With DFT-r2SCAN, we obtain for SnGa2Pt3 (P2_1/m) a Pt 5d electron count per atom (filled states) of 9.0, a DOS-weighted average of E − EF over occupied Pt 5d states of -3.74 eV, a Ga 4s electron count per atom (filled states) of 1.2, a DOS-weighted average of E − EF over occupied Ga 4s states of -7.00 eV, a Ga 4p electron count per atom (filled states) of 2.1 and a DOS-weighted average of E − EF over occupied Ga 4p states of -4.30 eV.
Calculations on Al11La (I4_1/amd) with DFT-r2SCAN yield a La 5d electron count per atom (filled states) of 2.2, a DOS-weighted average of E − EF over occupied La 5d states of -2.46 eV, a La 4f electron count per atom (filled states) of 0.2, a DOS-weighted average of E − EF over occupied La 4f states of -1.22 eV, an Al 3p electron count per atom (filled states) of 2.1 and a DOS-weighted average of E − EF over occupied Al 3p states of -4.15 eV.
With r2SCAN+U, we obtain for CoNiSrF6 (P-31c) a Ni 3d electron count per atom (filled states) of 8.1, a centroid of the occupied Ni 3d PDOS (E_VBM = 0) of -2.42 eV, a Co 3d electron count per atom (filled states) of 7.1, a centroid of the occupied Co 3d PDOS (E_VBM = 0) of -2.03 eV, a F 2p electron count per atom (filled states) of 5.7 and a centroid of the occupied F 2p PDOS (E_VBM = 0) of -3.82 eV.
With r2SCAN+rVV10, we obtain for C13H18N2O2S (P-1) a N 2p electron count per atom (filled states) of 3.5, a centroid of the occupied N 2p PDOS (E_VBM = 0) of -4.60 eV, a S 3p electron count per atom (filled states) of 1.5 and a centroid of the occupied S 3p PDOS (E_VBM = 0) of -7.33 eV.
Calculations on Pt2Ba6NBr3 (C2/m) with r2SCAN+rVV10 yield a Ba 5p electron count per atom (filled states) of 5.9, a DOS-weighted average of E − EF over occupied Ba 5p states of -14.32 eV, a Pt 5d electron count per atom (filled states) of 9.5, a DOS-weighted average of E − EF over occupied Pt 5d states of -3.26 eV, a N 2p electron count per atom (filled states) of 4.7 and a DOS-weighted average of E − EF over occupied N 2p states of -2.04 eV.
With DFT-r2SCAN, we obtain for TiZrEuSrO6 (F-43m) a Ti 3d electron count per atom (filled states) of 2.0, a DOS-weighted average of E − EF over occupied Ti 3d states of -6.09 eV, an O 2p electron count per atom (filled states) of 5.0 and a DOS-weighted average of E − EF over occupied O 2p states of -5.02 eV.
Calculations on SnAg2Sr2 (C2/c) with DFT-r2SCAN yield an Ag 4d electron count per atom (filled states) of 9.9, a DOS-weighted average of E − EF over occupied Ag 4d states of -5.20 eV, a Sn 5s electron count per atom (filled states) of 1.7, a DOS-weighted average of E − EF over occupied Sn 5s states of -7.35 eV, a Sn 5p electron count per atom (filled states) of 4.0 and a DOS-weighted average of E − EF over occupied Sn 5p states of -1.98 eV.
With DFT-r2SCAN, we obtain for Cu2Ti2GeSiAs2 (P-4m2) a Ge 4p electron count per atom (filled states) of 2.9, a DOS-weighted average of E − EF over occupied Ge 4p states of -4.29 eV, a Si 3p electron count per atom (filled states) of 2.8, an As 4s electron count per atom (filled states) of 1.6, a DOS-weighted average of E − EF over occupied As 4s states of -12.09 eV and an As 4p electron count per atom (filled states) of 4.0.
Calculations on C13H15F3N2OS (P2_1) with r2SCAN+rVV10 yield a N 2p electron count per atom (filled states) of 3.6, a centroid of the occupied N 2p PDOS (E_VBM = 0) of -4.12 eV, a S 3p electron count per atom (filled states) of 2.7, a centroid of the occupied S 3p PDOS (E_VBM = 0) of -4.64 eV, a F 2p electron count per atom (filled states) of 5.0 and a centroid of the occupied F 2p PDOS (E_VBM = 0) of -6.37 eV.
Calculations on Al2AuCu5 (Pbam) with DFT-r2SCAN yield a Cu 3d electron count per atom (filled states) of 9.8, a DOS-weighted average of E − EF over occupied Cu 3d states of -3.41 eV, an Au 5d electron count per atom (filled states) of 9.6, a DOS-weighted average of E − EF over occupied Au 5d states of -5.84 eV, an Al 3p electron count per atom (filled states) of 2.7 and a DOS-weighted average of E − EF over occupied Al 3p states of -4.20 eV.
Calculations on GaLa3O (P4/mmm) with DFT-r2SCAN yield a La 5d electron count per atom (filled states) of 2.1, a DOS-weighted average of E − EF over occupied La 5d states of -1.72 eV, a La 4f electron count per atom (filled states) of 0.2, a DOS-weighted average of E − EF over occupied La 4f states of -1.55 eV, a Ga 4s electron count per atom (filled states) of 1.2 and a DOS-weighted average of E − EF over occupied Ga 4s states of -6.02 eV.
Calculations on PdRhLa (Imma) with DFT-r2SCAN yield a Pd 4d electron count per atom (filled states) of 9.2 and a DOS-weighted average of E − EF over occupied Pd 4d states of -3.37 eV.
Calculations on Al3PdMg3Si2 (P-62m) with DFT-r2SCAN yield a Pd 4d electron count per atom (filled states) of 9.4, a DOS-weighted average of E − EF over occupied Pd 4d states of -4.21 eV, an Al 3p electron count per atom (filled states) of 2.5, a DOS-weighted average of E − EF over occupied Al 3p states of -3.91 eV, a Si 3p electron count per atom (filled states) of 3.7 and a DOS-weighted average of E − EF over occupied Si 3p states of -3.03 eV.
With DFT-r2SCAN, we obtain for NpEu6O12 (R-3) a Eu 5d electron count per atom (filled states) of 1.1, a centroid of the occupied Eu 5d PDOS (E_VBM = 0) of -3.03 eV, a Eu 4f electron count per atom (filled states) of 6.2, a centroid of the occupied Eu 4f PDOS (E_VBM = 0) of -0.98 eV, a Np 6d electron count per atom (filled states) of 1.6 and a centroid of the occupied Np 6d PDOS (E_VBM = 0) of -4.15 eV.
With DFT-r2SCAN, we obtain for BiSnBa4 (I4_1/amd) a Ba 5p electron count per atom (filled states) of 6.0, a DOS-weighted average of E − EF over occupied Ba 5p states of -14.77 eV, a Sn 5s electron count per atom (filled states) of 1.7, a DOS-weighted average of E − EF over occupied Sn 5s states of -6.66 eV, a Sn 5p electron count per atom (filled states) of 4.4 and a DOS-weighted average of E − EF over occupied Sn 5p states of -1.25 eV.
Calculations on AcLiOS (P4/nmm) with DFT-r2SCAN yield a S 3p electron count per atom (filled states) of 5.0 and a centroid of the occupied S 3p PDOS (E_VBM = 0) of -1.13 eV.
Calculations on MgAg2P2S6 (C2/c) with r2SCAN+rVV10 yield an Ag 4d electron count per atom (filled states) of 9.8, a centroid of the occupied Ag 4d PDOS (E_VBM = 0) of -2.87 eV, a P 3p electron count per atom (filled states) of 2.9, a S 3p electron count per atom (filled states) of 4.7 and a centroid of the occupied S 3p PDOS (E_VBM = 0) of -2.66 eV.
With r2SCAN+U, we obtain for TiUF6 (Immm) a U 6d electron count per atom (filled states) of 0.9, a centroid of the occupied U 6d PDOS (E_VBM = 0) of -7.38 eV, a U 5f electron count per atom (filled states) of 3.2, a centroid of the occupied U 5f PDOS (E_VBM = 0) of -0.12 eV, a Ti 3d electron count per atom (filled states) of 1.9 and a centroid of the occupied Ti 3d PDOS (E_VBM = 0) of -4.55 eV.
Calculations on C13H15N2O5PS (P-1) with r2SCAN+rVV10 yield a C 2p electron count per atom (filled states) of 2.7, a centroid of the occupied C 2p PDOS (E_VBM = 0) of -5.02 eV, a H 1s electron count per atom (filled states) of 0.6, a centroid of the occupied H 1s PDOS (E_VBM = 0) of -5.29 eV, a P 3p electron count per atom (filled states) of 1.4 and a centroid of the occupied P 3p PDOS (E_VBM = 0) of -5.54 eV.
Calculations on MnBaGe2Cl8 (P-1) with r2SCAN+U+rVV10 yield a Ba 5p electron count per atom (filled states) of 6.0, a centroid of the occupied Ba 5p PDOS (E_VBM = 0) of -12.11 eV, a Mn 3d electron count per atom (filled states) of 5.2, a centroid of the occupied Mn 3d PDOS (E_VBM = 0) of -3.03 eV, a Ge 4s electron count per atom (filled states) of 1.9 and a centroid of the occupied Ge 4s PDOS (E_VBM = 0) of -5.65 eV.
Calculations on Ti5Au2Al (I4/mmm) with DFT-r2SCAN yield a Ti 3d electron count per atom (filled states) of 2.9, a DOS-weighted average of E − EF over occupied Ti 3d states of -1.25 eV, an Au 5d electron count per atom (filled states) of 9.6, a DOS-weighted average of E − EF over occupied Au 5d states of -5.29 eV, an Al 3p electron count per atom (filled states) of 2.7 and a DOS-weighted average of E − EF over occupied Al 3p states of -2.33 eV.
Calculations on GdPtSi (I41md) with DFT-r2SCAN yield a Si 3p electron count per atom (filled states) of 3.0 and a DOS-weighted average of E − EF over occupied Si 3p states of -3.11 eV.
Calculations on C10H24Cl3CuN (P-1) with r2SCAN+rVV10 yield a C 2p electron count per atom (filled states) of 3.1, a centroid of the occupied C 2p PDOS (E_VBM = 0) of -4.51 eV, a Cl 3p electron count per atom (filled states) of 5.6 and a centroid of the occupied Cl 3p PDOS (E_VBM = 0) of -2.03 eV.
Calculations on C14H15NO3S (P2_1) with r2SCAN+rVV10 yield a N 2p electron count per atom (filled states) of 3.9, a centroid of the occupied N 2p PDOS (E_VBM = 0) of -5.67 eV, a S 3p electron count per atom (filled states) of 1.5 and a centroid of the occupied S 3p PDOS (E_VBM = 0) of -7.95 eV.
With r2SCAN+rVV10, we obtain for Au2Rb3CsP2 (Pm) a Cs 5p electron count per atom (filled states) of 5.9, a centroid of the occupied Cs 5p PDOS (E_VBM = 0) of -9.80 eV, a Rb 4p electron count per atom (filled states) of 6.0, a centroid of the occupied Rb 4p PDOS (E_VBM = 0) of -12.53 eV, an Au 5d electron count per atom (filled states) of 9.7 and a centroid of the occupied Au 5d PDOS (E_VBM = 0) of -4.10 eV.
With DFT-r2SCAN, we obtain for Cr2LaC2 (I4/mmm) a La 5d electron count per atom (filled states) of 2.0, a La 4f electron count per atom (filled states) of 0.2, a DOS-weighted average of E − EF over occupied La 4f states of -1.96 eV, a Cr 3d electron count per atom (filled states) of 5.0, a DOS-weighted average of E − EF over occupied Cr 3d states of -2.74 eV and a C 2p electron count per atom (filled states) of 3.3.
Calculations on AlInAu2Sr (I-4m2) with DFT-r2SCAN yield an Au 5d electron count per atom (filled states) of 9.7, a DOS-weighted average of E − EF over occupied Au 5d states of -5.01 eV, an In 5s electron count per atom (filled states) of 1.3, a DOS-weighted average of E − EF over occupied In 5s states of -5.80 eV, an In 5p electron count per atom (filled states) of 2.4 and a DOS-weighted average of E − EF over occupied In 5p states of -3.28 eV.
With DFT-r2SCAN, we obtain for In2Sr5Ge (I4/mcm) an In 5s electron count per atom (filled states) of 1.5, a DOS-weighted average of E − EF over occupied In 5s states of -5.26 eV, an In 5p electron count per atom (filled states) of 3.1, a DOS-weighted average of E − EF over occupied In 5p states of -1.14 eV, a Ge 4s electron count per atom (filled states) of 1.8 and a DOS-weighted average of E − EF over occupied Ge 4s states of -7.39 eV.
With DFT-r2SCAN, we obtain for Ga3Ir4ScLa2 (P-4m2) a La 5d electron count per atom (filled states) of 2.0, a DOS-weighted average of E − EF over occupied La 5d states of -2.85 eV, a La 4f electron count per atom (filled states) of 0.2, a DOS-weighted average of E − EF over occupied La 4f states of -2.01 eV, a Sc 3d electron count per atom (filled states) of 1.8 and a DOS-weighted average of E − EF over occupied Sc 3d states of -2.51 eV.
With DFT-r2SCAN, we obtain for Zr2ScAs2 (P4/mbm) a Sc 3d electron count per atom (filled states) of 1.9, a DOS-weighted average of E − EF over occupied Sc 3d states of -1.63 eV, a Zr 4d electron count per atom (filled states) of 3.2, a DOS-weighted average of E − EF over occupied Zr 4d states of -2.30 eV, an As 4s electron count per atom (filled states) of 1.5 and a DOS-weighted average of E − EF over occupied As 4s states of -11.77 eV.
Calculations on potassium hexafluoroosmate(V) (KOsF6) (R-3) with DFT-r2SCAN yield a K 3p electron count per atom (filled states) of 6.0, a centroid of the occupied K 3p PDOS (E_VBM = 0) of -11.00 eV, an Os 5d electron count per atom (filled states) of 5.0, a centroid of the occupied Os 5d PDOS (E_VBM = 0) of -4.27 eV, a F 2p electron count per atom (filled states) of 5.5 and a centroid of the occupied F 2p PDOS (E_VBM = 0) of -3.86 eV.
With r2SCAN+rVV10, we obtain for C12H12NaO12Sm (C222_1) an O 2p electron count per atom (filled states) of 4.8 and a centroid of the occupied O 2p PDOS (E_VBM = 0) of -3.40 eV.